Simulation summary

Task: estimate the r2SCAN+rVV10 result for calcium copper antimonide (Ca<sub>6</sub>CuSb<sub>2</sub>) (P-62m).
Answer: L* 61, CIELAB red-green coordinate a* 27, b* value -1 and CIELAB chroma C* 27

Q: What does DFT-r2SCAN give for La<sub>4</sub>Zn<sub>2</sub>Ga intermetallic (R-3m)?
A: The L* is 81, the CIELAB red-green coordinate a* is 2, the b* value is -3 and the CIELAB chroma C* is 4.

Task: estimate the DFT-r2SCAN result for Ni<sub>4</sub>Pt<sub>5</sub> intermetallic (I4/mmm).
Answer: L* 88, CIELAB red-green coordinate a* -1, b* value 5 and CIELAB chroma C* 5

Q: What does DFT-r2SCAN give for Li4Nd3Ge4 (Immm)?
A: The L* is 72, the CIELAB red-green coordinate a* is 2, the b* value is 0.00 and the CIELAB chroma C* is 2.